At the r2SCAN+rVV10 level, amorphous titanium hafnium oxide (Ti0.73Hf0.27O2) (remark: a learned potential made the glass) shows a mass density of 5.503 g/cm3, an elastic modulus of 125.708 GPa, a mean cation coordination number of 5.884, an average bond length d_avg of 1.991 angstrom and a formation energy of -3.415 eV per atom.
According to r2SCAN, Y3GaS6 (Cmc21, No. 36) has a ρ of 3.83 g/cm3, an energy above the lowest-energy combination of other phases of -8 meV per atom and an atomization energy per atom of 5.31 eV per atom.
According to r2SCAN, ScGaO3 (C2/m, No. 12) has a ρ of 4.59 g/cm3, an energy above the lowest-energy combination of other phases of 0 meV per atom and an atomization energy per atom of 6.05 eV per atom.
At the rev-vdW-DF2 level, WSn3S2Se6 (P2/m) shows a ρ of 6.107 g/cm3, a mean nearest-neighbour distance of 2.592 angstrom, an a of 5.867 angstrom, a length of lattice vector b of 3.703 angstrom, a unit cell dimension c of 13.49 angstrom and a β (conventional cell) of 90.61 degrees.